Sc2Pt4Cu2B (#139) by r²SCAN+SOC -> cell volume V 261.9 Å³, number of formula units Z 2
ScCsTe2O8 (#164) by DFT (r2SCAN) -> volume of the unit cell 244.6 Å³, number of formula units Z 1
CsLaIr4Ge2Si2 (P4/mmm) by DFT (r2SCAN) -> volume of the conventional unit cell (Z = 1) 214.5 Å³
Ni2BiSbAs2 (#4) by optPBE-vdW -> unit cell volume (12 atoms) 235.2 Å³
CsUO3Br (#11) by DFT (r2SCAN) -> unit-cell volume (Z = 2) 292.7 Å³
WMo3Se2Te6 (#156) by rVV10 -> cell volume 302.8 Å³, number of atoms in the cell 12, volume per atom 25.23 Å³
antifluorite Na2S (#225) by DFT (r2SCAN) -> unit cell volume (12 atoms) 272.6 Å³
TlSnBr2F (#44) by HSE06+D3 -> unit cell volume 272.7 Å³, number of formula units Z 2
In2GaAlO6 (#8) by MACE-MPA-0 (machine-learned potential) -> unit cell volume 240.2 Å³, number of formula units Z 2, volume per atom 12.01 Å³
VTiSi2 (#65) by DFT-PBEsol -> volume of the conventional unit cell (Z = 2) 107.7 Å³, volume per atom 13.46 Å³
rhombohedral Al4C3 by CHGNet 0.3.0 (machine-learned potential) -> unit-cell volume (hexagonal axes, Z = 3) 244.8 Å³
V2TiReS8 (#25) by r²SCAN+D3(BJ) -> unit cell volume 211.1 Å³, number of formula units Z 1
ScPd5Te (P4/mmm) by DFT (r2SCAN) -> unit-cell volume (7 atoms) 122.1 Å³
ZrSiP (#129) by DFT (r2SCAN) -> cell volume (6 atoms) 103.2 Å³
Ga2Al3As3Sb2 (#119) by DFT-PBEsol -> unit cell volume (20 atoms) 505.9 Å³
W2NbC3 (P-3m1) by MACE-MPA-0 (machine-learned potential) -> unit cell volume 64.59 Å³, number of formula units Z 1
Cu2Si (#189) by SCAN+rVV10 -> cell volume 106.3 Å³, number of formula units Z 3
YCuOSe (#129) by r²SCANh -> cell volume V (Z = 2) 131.0 Å³, volume per atom 16.37 Å³
NaYSe2 (#166) by DFT-PBEsol -> volume of the conventional unit cell (hexagonal axes, Z = 3) 299.5 Å³
Cu4Hg2Ge2Te7S (#1) by DFT-PBEsol -> unit-cell volume (16 atoms) 430.8 Å³
Mn9Ag2Al5 (#99) by DFT (r2SCAN) -> unit cell volume (Z = 1) 227.5 Å³
Ti2FeCoSi (#12) by DFT (r2SCAN) -> volume of the unit cell 779.4 Å³, number of atoms in the cell 60
tetragonal GeS2 (#122) by r²SCANh -> conventional cell volume (12 atoms) 287.3 Å³, volume per atom 23.94 Å³
MgIrRuCoC (#47) by DFT (LDA) -> cell volume 59.75 Å³, number of formula units Z 1, volume per atom 11.95 Å³
Na2LiCu3Cl6 (#157) by PBE+U -> volume of the unit cell (Z = 1) 278.3 Å³, volume per atom 23.19 Å³
Li2Ba2YN3 (#156) by rev-vdW-DF2 -> cell volume V (8 atoms) 144.7 Å³
zincospiroffite (Zn2Te3O8) by MACE-MPA-0 (machine-learned potential) -> unit-cell volume 804.4 Å³, number of formula units Z 4
In4NP2As (#6) by GFN1-xTB (tight binding) -> cell volume V 194.1 Å³, number of formula units Z 1, volume per atom 24.26 Å³
CsKCd2P2 (#164) by hybrid DFT (HSE06) -> unit-cell volume 183.3 Å³, number of atoms in the cell 6
ThTlTe2Br (#11) by DFT (r2SCAN) -> cell volume (10 atoms) 403.9 Å³
BaCa2F7 (#12) by DFT (r2SCAN) -> cell volume 284.6 Å³, number of formula units Z 2
Li2MgTl (#225) by r²SCAN+rVV10 -> unit-cell volume 297.1 Å³, number of formula units Z 4, volume per atom 18.57 Å³